We ran DFT-r2SCAN on V2FeNi (P4/mmm) and found that its distance to the convex hull is 119 meV atom⁻¹, its crystal binding energy relative to isolated atoms is 4.71 eV/atom, its electronic density of states at the Fermi level N(EF) is 1.01 per eV per atom, its γ_band is 9.52 mJ/(mol K²) and its ρ is 7.21 g cm⁻³.
When Cu3Sn with Al on 2 of 10 Sn sites is calculated with DFT-r2SCAN, the (V_compound − V_elements)/V_elements is -8.33 %, the formation enthalpy is -0.0382 eV/atom and the energy above competing phases is 0.023 eV/atom.
When Sr2BiHfO6 (P2_1/c) is calculated with DFT-r2SCAN, the distance to the convex hull is 62 meV atom⁻¹, the crystal binding energy relative to isolated atoms is 5.69 eV/atom, the electronic density of states at the Fermi level N(EF) is 0.28 per eV per atom, the γ_band is 6.7 mJ/(mol K²), the ρ is 7.50 g cm⁻³ and the formation energy per atom including spin-orbit coupling is -2.710 eV/atom.
We ran DFT-r2SCAN on PaUAs4 (P4mm) and found that its distance to the convex hull is 0.0 meV atom⁻¹, its crystal binding energy relative to isolated atoms is 4.86 eV/atom, its electronic density of states at the Fermi level N(EF) is 0.46 per eV per atom, its γ_band is 6.54 mJ/(mol K²), its ρ is 9.68 g cm⁻³ and its formation energy per atom including spin-orbit coupling is -0.997 eV/atom.
When Pd3Sn alloyed with Bi at 2 of 5 Sn positions is calculated with DFT-r2SCAN, the (V_compound − V_elements)/V_elements is -13.2 %, the formation enthalpy is -0.418 eV/atom and the energy above competing phases is 0.0068 eV/atom.
We ran DFT-r2SCAN on Lu2Zr2O7 (C2/m) and found that its phonon entropy at 50 K is 23 J/(mol K), its phonon entropy at 100 K is 74 J/(mol K), its phonon entropy at 200 K is 172 J/(mol K), its phonon entropy at 298 K is 250 J/(mol K), its phonon entropy at 600 K is 417 J/(mol K) and its phonon entropy at 1000 K is 551 J/(mol K).
When Cd4Se3S (Pmn2_1) is calculated with r2SCAN+rVV10, the constant-volume heat capacity at 50 K is 84.0 J/(mol K), the constant-volume heat capacity at 100 K is 142.4 J/(mol K), the constant-volume heat capacity at 200 K is 180.8 J/(mol K), the constant-volume heat capacity at 298 K is 190.4 J/(mol K), the constant-volume heat capacity at 600 K is 197.6 J/(mol K) and the constant-volume heat capacity at 1000 K is 198.4 J/(mol K).
When AgCo2Te4 (Fd-3m) is calculated with DFT-r2SCAN, the distance to the convex hull is 10 meV atom⁻¹, the crystal binding energy relative to isolated atoms is 3.19 eV/atom, the electronic density of states at the Fermi level N(EF) is 0.35 per eV per atom, the γ_band is 5.74 mJ/(mol K²), the ρ is 7.42 g cm⁻³ and the formation energy per atom including spin-orbit coupling is -0.136 eV/atom.
When Ba4AgCuO6 (Cmcm) is calculated with DFT-r2SCAN, the phonon entropy at 50 K is 38 J/(mol K), the phonon entropy at 100 K is 118 J/(mol K), the phonon entropy at 200 K is 253 J/(mol K), the phonon entropy at 298 K is 352 J/(mol K), the phonon entropy at 600 K is 546 J/(mol K) and the phonon entropy at 1000 K is 696 J/(mol K).
We ran r2SCAN+U on Mg2MnHfO6 (R3) and found that its constant-volume heat capacity at 50 K is 15 J/(mol K), its constant-volume heat capacity at 100 K is 56 J/(mol K), its constant-volume heat capacity at 200 K is 138 J/(mol K), its constant-volume heat capacity at 298 K is 184 J/(mol K), its constant-volume heat capacity at 600 K is 229 J/(mol K) and its constant-volume heat capacity at 1000 K is 242 J/(mol K).
When indium monoarsenide (InAs) (P4_2/mnm) is calculated with PET-OMAD-S (machine-learned potential), the lowest zone-center optical phonon frequency (negative if imaginary) is 15.97 1/cm, the orientation-averaged linear thermal expansion coefficient αL(300 K) is 4.474 ppm/K, the Grüneisen constant γ at 300 K is 0.492, the heat capacity at constant pressure (300 K) is 47.78 J/(mol K) and the S(298.15 K) is 80.20 J/(mol K). In experiments on InAs (F-43m), the linear thermal expansion coefficient is 4.52 10⁻⁶/K (298 K), the Grüneisen parameter is 0.54 (298 K), the heat capacity is 47.6 J/(mol K) (273 K) and the standard entropy is 75.7 J/(mol K) (single crystal, 298 K).
When Mn2GeSe4 (I-42m) is calculated with r2SCAN+rVV10, the constant-volume heat capacity at 50 K is 63.0 J/(mol K), the constant-volume heat capacity at 100 K is 114.8 J/(mol K), the constant-volume heat capacity at 200 K is 154.0 J/(mol K), the constant-volume heat capacity at 298 K is 164.5 J/(mol K), the constant-volume heat capacity at 600 K is 172.2 J/(mol K) and the constant-volume heat capacity at 1000 K is 173.6 J/(mol K).